First-principles data

TiNb2AlB8 [P6/mmm], (0001) surface; RPBE; RPBE adsorption energy of O: -1.17 eV
CePd2Sn3 [Pbcm], (101) surface; RPBE; RPBE adsorption energy of O: -0.79 eV; energy of adsorption of CO (GGA-RPBE): -0.96 eV; energy of adsorption of O minus that of CO using the Hammer–Hansen–Nørskov revised PBE (RPBE) functional: 0.163 eV